Simulation summary

[HSE06] Ba2UO5 (Pnma): calculated least direct gap = 3.92 eV
[r2SCAN+rVV10] Cs2Cu2PdBr6 (C2/m, #12): calculated least direct gap = 0.80 eV
[HSE06] Cs2KCd2Cl7 (I4/mmm, #139): calculated least direct gap = 4.50 eV, calculated band gap with spin-orbit coupling = 3.88 eV
[HSE06] Li2Ta2O3F6 (P3121): calculated least direct gap = 5.50 eV, calculated band gap with spin-orbit coupling = 5.37 eV, calculated least direct gap with spin-orbit coupling = 5.37 eV
[HSE06] SrZrBr6 (C2/m, #12): calculated least direct gap = 3.79 eV, calculated band gap with spin-orbit coupling = 3.52 eV, calculated least direct gap with spin-orbit coupling = 3.72 eV
[vdW-DF3-opt2] Ba3GeS5 (Pnma, #62): calculated least direct gap = 2.08 eV [experiment: band gap = 3.0 eV (orthorhombic, single crystal)]
[HSE06] C34H28N6O2 (P-1, #2): calculated least direct gap = 3.92 eV, calculated band gap with spin-orbit coupling = 3.92 eV
[DD-RSH-CAM with spin-orbit coupling] NbI5 (P-1, #2), after r2SCAN+rVV10 structural relaxation: calculated least direct gap = 1.36 eV